- barium gold oxide (Ba₃AuO) (C2/m): r2SCAN+rVV10 unscreened free-carrier plasma energy ħω_p 1.95 eV, lowest principal unscreened plasma frequency 1.59 eV, plasmonic figure of merit −ε′/ε″ at 633 nm 0.25, total solar absorptance of an opaque surface 56 %, T_vis of a 10 nm film 57 %, width of the hyperbolic region 0.00 eV
- calcium zirconium nitride (CaZr₄N₅) (Immm): r²SCAN T_vis of a 10 nm film 81 %, width of the hyperbolic region 0.00 eV, mean ε2 over 800–2500 nm (interband only, no Drude term) 17
- intermetallic BaCa₃Pt (P1̄): r2SCAN+rVV10 Ba 5d PDOS at E_F (states/eV/Ba atom) 1.08, Ca 3d PDOS at E_F (states/eV/Ca atom) 0.41, Pt 5d PDOS at E_F (states/eV/Pt atom) 0.047
- intermetallic NbW₆Mo₅ (Immm): r²SCAN V/N 15.9 Å³/atom
- GdYF6 (P-6): r²SCAN calculated energy gap 6.42 eV
- TaNb4Ir5 (P4/mmm): r²SCAN η_Q(Ta) 0.00
- C2/c ZnSiO3(110) on P63/mmc MoTe2(0001): r2SCAN+rVV10 ideal work of separation (W_sep) 0.354 J m⁻², minimum distance across the interface d_min 3.02 angstrom, interface dipole potential 0.415 eV
- intermetallic Ba₂LaAu (P4/mmm): r²SCAN DOS near E_F (about ±0.2 eV) 1.385 states/eV per atom, ⟨v_F⟩ 3.025 10⁵ m/s, direction-averaged Drude plasma frequency 3.523 eV, ħω_p,ab 3.665 eV, Drude plasma energy ħω_p along the c axis 3.220 eV, ρ × λ (directional average) 15.12 10⁻¹⁶ Ω m²
- Ca2GaAl (Cmcm), (100) surface: r²SCAN adsorption energy E_ads of F at the r2SCAN level -2.996 eV
- C14H15ClN2OPd (P-1): r2SCAN+rVV10 H–O nearest-neighbor distance 0.99 angstrom, H–C nearest-neighbor distance 1.08 angstrom, N–C nearest-neighbor distance 1.30 angstrom, shortest C–C bond length 1.38 angstrom, Pd–C nearest-neighbor distance 1.98 angstrom, H–Cl nearest-neighbor distance 2.12 angstrom
- Mg2HgTe3 (Cc): HSE calculated minimum direct band gap 2.07 eV
- Zr3TiO8 (I-42m), Nb on Zr's site, site 4d at 0 0.5 0.25: r2SCAN with HSE06 band edges (remark: further charges may be stable) ZPL (h⁺ capture at q = 0) 3.94 eV, Franck–Condon shift for hole capture at charge 0 0.87 eV, ⟨ħω⟩ (h⁺ capture, initial q = 0) 83 meV, luminescence peak if a centre of charge 0 captures a hole radiatively 3.07 eV
- titanium cobalt nickel silicide (TiCoNiSi) (F4̄3m): r²SCAN λ at the reflectance dip 620 nm, reflectivity at the bottom of the spectral dip 38 %
- Zr4NiP (P4/mcc), (100) surface, ending in Zr over Ni and, on the other side, ending in Zr over P: r²SCAN surface energy averaged over both terminations 2.08 J m⁻², tensile surface stress averaged over both faces and all in-plane directions 1.7 N/m
- Pd₈As₂Se (C2/m): r²SCAN ⟨V_Bader⟩(Pd) 16.0 Å³, ⟨V_Bader⟩(As) 13.7 Å³, ⟨V_Bader⟩(Se) 17.4 Å³
- sodium titanium oxide (Na₂Ti₃O₇) (P2₁/m), T = 300 K: r²SCAN frequency ω at which the normalized cumulative κ_L of 100 nm grains reaches 90% 511 cm⁻¹
- Mg₂GeI₆ (P3̄1m), T = 300 K: r2SCAN+rVV10 intragranular κ_lat along the a axis (grain size 100 nm) 1.6 W/m-K, κ_L ∥ b (within one 100 nm grain) 1.6 W/m-K, c-axis κ_ph within one 100 nm crystallite 0.41 W/m-K
- junction between Ge₀.₆₈₇₅Si₀.₃₁₂₅ and Ge, coherently strained to (001)-oriented Ge: HSE06 with spin–orbit coupling ΔE_c (Ge relative to Ge0.6875Si0.3125) 0.151 eV, ΔE_v (Ge0.6875Si0.3125 relative to Ge) -0.189 eV, calculated band gap E_g of Ge0.6875Si0.3125 0.753 eV, calculated band gap E_g of Ge 0.716 eV
- CsCl-type MgPd: r²SCAN maximum phonon frequency 315 cm⁻¹, average phonon wavenumber 181 cm⁻¹, equivalent Debye temperature for the first phonon frequency moment 347 K, largest phonon band gap 88 cm⁻¹, zero-point vibrational energy (ZPVE) 33.7 meV per atom, c_v at 298 K 0.354 J g⁻¹ K⁻¹
- gold iridium sulfide (AuIrS₂) (R3̄m): r²SCAN dimensionless Fröhlich coupling strength for electrons 0.049, E_b (electron polaron) 0.67 meV, polaron effective mass m*_p (electron) 0.39 m0, hole–LO-phonon Fröhlich coupling α_h 0.067, hole-polaron binding energy E_b 0.89 meV, m_pol (holes) 0.62 m0
- titanium molybdenum nitride (Ti₃MoN₄) (Pm3̄m), (110)-oriented surface, outermost layer half a plane of Ti₂N₂, subsurface TiMoN₂: r²SCAN E_vac − E_F 3.20 eV
- francium ytterbium telluride (FrYbTe₂) (R3̄m): r2SCAN+rVV10 DOS(E_F) (with SOC) 1.17 per eV per atom
- Ce₃PuO₄Cl₄ (P4mm): r2SCAN+U electron density-of-states effective mass 3.0 m0, conduction-band effective DOS at 300 K 1.3e+20 per cm³, spacing of the two lowest conduction bands in the spin channel of the CBM 0.10 eV, absolute energy difference between the majority- and minority-spin conduction band edges 1.10 eV, hole effective mass 25 m0, valence-band density-of-states effective mass 12 m0
- strontium bismuth copper telluride (SrBiCuTe₃) (P2₁/m): r2SCAN+rVV10 V/N 31.5 Å³/atom